Calculated properties

compound, space group, theory, result
rhombohedral NaVSe2, R-3m, r2SCAN with spin–orbit coupling, anisotropy constant K 0.41 MJ/m³; magnetic anisotropy ΔE 0.21 meV per magnetic atom; anisotropy field 3.7 T; hardness parameter κ 2.57; upper limit of the energy product 15 kJ/m³; spin-only saturation magnetization μ₀M_s 0.28 T
tetragonal TiMnPd2, I4/mmm, r2SCAN with spin–orbit coupling, anisotropy constant K -0.70 MJ/m³; magnetic anisotropy ΔE -0.26 meV per magnetic atom
orthorhombic MnPt2, Cmcm, r2SCAN with spin–orbit coupling, anisotropy constant K 6.88 MJ/m³; magnetic anisotropy ΔE 1.9 meV per magnetic atom
monoclinic Mn2Pd5Au5, C2/m, r2SCAN with spin–orbit coupling, anisotropy constant K 0.18 MJ/m³; magnetic anisotropy ΔE 0.11 meV per magnetic atom; anisotropy field 0.81 T; hardness parameter κ 0.84; upper limit of the energy product 65 kJ/m³; spin-only saturation magnetization μ₀M_s 0.57 T
FeIr3Al2, P4/mmm, r2SCAN with spin–orbit coupling, anisotropy constant K 2.32 MJ/m³; magnetic anisotropy ΔE 1.2 meV per magnetic atom; anisotropy field 9.3 T; hardness parameter κ 2.72; upper limit of the energy product 79 kJ/m³; spin-only saturation magnetization μ₀M_s 0.63 T
rhombohedral Ca4MnNb3N8, R-3m, r2SCAN with spin–orbit coupling, anisotropy constant K 0.026 MJ/m³; magnetic anisotropy ΔE 0.031 meV per magnetic atom; anisotropy field 0.24 T; hardness parameter κ 0.66; upper limit of the energy product 15 kJ/m³; spin-only saturation magnetization μ₀M_s 0.27 T
TaCr3Al2C2, P3m1, r2SCAN with spin–orbit coupling, anisotropy constant K 1.40 MJ/m³; magnetic anisotropy ΔE 0.28 meV per magnetic atom
Co2NiPd6, C2/m, r2SCAN with spin–orbit coupling, anisotropy constant K 2.08 MJ/m³; magnetic anisotropy ΔE 0.54 meV per magnetic atom; anisotropy field 7.8 T; hardness parameter κ 2.40; upper limit of the energy product 90 kJ/m³; spin-only saturation magnetization μ₀M_s 0.67 T
tetragonal LiTlMnBr4, I-4, r2SCAN with spin–orbit coupling, anisotropy constant K 0.25 MJ/m³; magnetic anisotropy ΔE 0.35 meV per magnetic atom
RbKCoO3, P21/m, r2SCAN with spin–orbit coupling, anisotropy constant K 0.19 MJ/m³; magnetic anisotropy ΔE 0.11 meV per magnetic atom
K2Cd2IrO6, C2/m, r2SCAN with spin–orbit coupling, anisotropy constant K 6.77 MJ/m³; magnetic anisotropy ΔE 7.2 meV per magnetic atom
trigonal MnGeTeO6, P-31c, r2SCAN with spin–orbit coupling, anisotropy constant K -0.17 MJ/m³; magnetic anisotropy ΔE -0.11 meV per magnetic atom
Cs3K3MnBr8, R-3m, r2SCAN with spin–orbit coupling, anisotropy constant K 0.0032 MJ/m³; magnetic anisotropy ΔE 0.012 meV per magnetic atom; spin-only saturation magnetization μ₀M_s 0.09 T
rhombohedral Sc4CoRh2In, R-3m, r2SCAN with spin–orbit coupling, anisotropy constant K -0.10 MJ/m³; magnetic anisotropy ΔE -0.089 meV per magnetic atom
rhombohedral CrMn4Co10Si5, R-3m, r2SCAN with spin–orbit coupling, anisotropy constant K -0.063 MJ/m³; magnetic anisotropy ΔE -0.0057 meV per magnetic atom; spin-only saturation magnetization μ₀M_s 1.28 T
rhombohedral LiRuF6, R-3, r2SCAN with spin–orbit coupling, anisotropy constant K -0.24 MJ/m³; magnetic anisotropy ΔE -0.15 meV per magnetic atom